First-principles data

PET-OMAD-S (machine-learned potential) run on InAl3P4 (Pm) finished: unit cell volume = 172.8 Å³, number of atoms in the cell = 8, volume per atom = 21.60 Å³